DFT results

Formula; Space group; Case; Theory; Remark; Result; observed
La2YIn; I4/mmm; -; r²SCAN; -; "mean Bader atomic volume of lanthanum 29.5 Å^3; mean Bader atomic volume of yttrium 24.9 Å^3; mean Bader atomic volume of indium 41.2 Å^3"; -
Ag6 S8 Ta1 V1; P-4m2; -; r2SCAN and r2SCAN+rVV10; signs depend on the cell's orientation; "clamped-ion electro-optic coefficient r13 -0.01 pm/V; clamped-ion electro-optic coefficient r51 -0.01 pm/V"; -
Hf1 Pt1 S6 Sn1; P3m1; -; r2SCAN+D3(BJ); -; hole effective mass (harmonic mean over directions) 1.380 m₀; -
Ba1 Mn1 O7 P2; P-1; -; r2SCAN+U; -; "elastic shear modulus 28 GPa; Young's modulus (Y) 72 GPa"; -
Ce1 Se4 Tl4; C2/m; -; HSE06; -; "theoretical smallest valence-to-conduction band separation at the same k-point 1.49 eV; theoretical energy gap including spin-orbit interaction 1.05 eV; theoretical minimum direct band gap with spin-orbit coupling 1.34 eV"; -
Ca1 Nb4 Pd2; Cmmm; -; r²SCAN; -; "crystallographic density Dx 8.08 g/cm^3; ΔE vs. competing phases 60 meV atom⁻¹; E_coh 5.40 eV atom⁻¹; density of states at the Fermi level 0.86 per eV per atom"; -
Sr3Al3Ge2NbO14; P321; -; HSE06; -; 50th-percentile optical transition energy 11.77 eV; -
Ba2BN2F; Pnma; F on N's site, site 4c at 0.31 0.25 0.74; HSE06; -; "E(0/2+) - E_VBM 0.95 eV; E_CBM - E(0/2+) 2.74 eV; E(1-/0) - E_VBM 3.40 eV; E_CBM - E(1-/0) 0.29 eV"; -
K₃As (potassium arsenide); P6₃/mmc; (10-11) surface, terminated by K over 2 K, from the bulk band edges; r2SCAN+rVV10; -; surface electron affinity (EA) 1.58 eV; -
Ti10Si3Sb3; P-62m; -; r²SCAN; -; ΔHf -0.64 eV atom⁻¹; -
Ag1 Cu4 Mg5; P4/mmm; -; r²SCAN; -; bulk resistivity times mean free path along the axis where the product is largest 10.4 ×10⁻¹⁶ Ω m²; -
As1 Ni2; Fm-3m; Ga substitutional on As, 12.5% Ga substitution; PBEsol+DMFT; -; "largest local d moment surviving at long times in the paramagnet 0.100 μ_B; maximum instantaneous local moment of a d shell 1.001 μ_B"; -
ordered Mg₀.₅Cd₀.₅Se₀.₂₅Te₀.₇₅; Fmm2; -; PBEsol; -; "lowest ω_opt(Γ) (< 0 if imaginary) 41.58 1/cm; lattice thermal conductivity at room temperature, averaged over x, y and z 4.028 W m-1 K-1; average κL at room temperature (isotopically pure) 4.098 W m-1 K-1; one-third of the trace of the high-frequency dielectric tensor 6.798; n∞ (orientational average) 2.607"; -
Ag1 Cu8; P-31m; uniaxial [1-100] strain of -0.5%; PET-OMat-S (machine-learned potential); -; "total energy per atom referenced to zero strain 0.110 meV atom⁻¹; uniaxial stress (+ tensile, − compressive) -0.570 GPa"; -
Br1 Cl6 H1 V1; P1; -; r2SCAN+rVV10; -; "H–Cl nearest-neighbor distance 1.30 angstrom; V–Cl nearest-neighbor distance 2.11 angstrom; Br–Cl nearest-neighbor distance 2.35 angstrom"; -
F8 Mg1 Nb1 O2 V1; Cm; uniaxial [100] strain of +2.4%; HSE06+D3(BJ); -; theoretical band gap Eg 4.80 eV; -
NiSnSbO6; C2/c; -; r2SCAN+U; -; "Ni-projected mean phonon frequency 186 1/cm; Sn-projected mean phonon frequency 198 1/cm; Sb-projected mean phonon frequency 223 1/cm; O-projected mean phonon frequency 448 1/cm"; -
SrLaAlO4; I4mm; -; r²SCAN; -; "magnitude of the La quadrupole coupling constant 50.0 MHz; highest pure quadrupole resonance frequency of lanthanum 10.7 MHz; principal EFG component Vzz at the Al site 1.30 ×10²¹ V/m²; aluminum electric field gradient (EFG) asymmetry parameter 0.00; magnitude of the Al quadrupole coupling constant 4.62 MHz; highest pure quadrupole resonance frequency of aluminum 1.39 MHz"; -
Ru2 Sc2 Y3; C2/m; -; r²SCAN; -; B0 62 GPa; -
Ir1 La1 O6 Sb1; P312; -; HSE06; -; "largest unsigned sphere-projected magnetic moment among iridium sites 0.50 μ_B; largest unsigned sphere-projected magnetic moment among oxygen sites 0.11 μ_B"; -
Ag1 Mg1 O4 P1; I-4; temp. 300 K; r²SCAN; -; "phonon frequency below which 50% of the heat is carried 36 1/cm; phonon frequency below which 90% of the heat is carried 201 1/cm"; -
Os1 P4 Ru1; P2/m; (110) surface, t_film = 5.0 Å; BLYP; -; surface ionisation energy 4.34 eV; -
Ac1 Ge1 S4 Tl1; P2₁/m; -; r2SCAN+rVV10; -; "b-axis hole effective mass 0.28 m₀; effective mass of holes at 5° to the a-axis 6.4 m₀; hole effective mass mh* at 5° from the (001) normal 22 m₀"; -
Al1 Au2 Ga2; P6₃/mmc; -; r²SCAN; -; "reflectance at 450 nm 69 %; reflectance at 550 nm 61 %; reflectance at 633 nm 58 %; reflectance at 650 nm 59 %"; -
Cu2Al2TeSe3; C2; -; r²SCAN; -; "K/μ 2.21; vl 4.66 km/s; transverse wave speed cT 2.48 km/s; mean sound velocity vm 2.77 km/s; T_Debye 290 K; theoretical minimum κL 0.66 W m-1 K-1"; -
Sb₂Se₃ (antimony(III) selenide); C2/m; free holes; HSE06 + SOC; -; "peak thermoelectric power factor per relaxation time at 600 K 36 ×10¹⁰ W/(m K² s); peak thermoelectric power factor per relaxation time at 900 K 55 ×10¹⁰ W/(m K² s)"; -
GeSi2As3; C2/m; -; r2SCAN+rVV10 shifted to the HSE06 gap; -; "static index of refraction (electronic only) 3.27; high-frequency dielectric constant 10.7; refractive index at a wavelength of 589 nm 3.84; long-wavelength Δn 0.165; Δn(589 nm) 0.031; photon energy hν at the 1 per micron onset of direct absorption 1.84 eV"; -
La6 N5 O1; C2/m; -; r²SCAN; -; "elastic stiffness constant C11 224 GPa; elastic stiffness constant C12 84.7 GPa; elastic stiffness constant C13 85.5 GPa; elastic stiffness constant C22 226 GPa; elastic stiffness constant C23 85.8 GPa; elastic stiffness constant C33 225 GPa"; -
Fe2 Mn2 O13 Sr6; P4/mmm; -; r2SCAN+U; -; "elastic shear modulus 76 GPa; Young's modulus (Y) 192 GPa"; -
Bi2ZnRhO6; R3; -; r²SCAN; -; "molecular-field ordering temperature 225 K; paramagnetic Curie–Weiss temperature 225 K; bandwidth of spin-wave excitations 179 meV"; -
α-PbO2-type magnesium fluoride; -; -; r2SCAN+U; -; crystallographic density Dx 3.22 g/cm^3; MgF2 (P42/mnm): density = 3.148 g/cm³ (theoretical density)
Cu1 Mo1 O6 Te1; P2₁2₁2; -; r2SCAN+rVV10 shifted to the HSE06 gap; -; "n (E ∥ a, λ = 589 nm) 2.19; b-axis refractive index at 589 nm 2.25; real part of the refractive index for E ∥ c at 589 nm 2.08"; -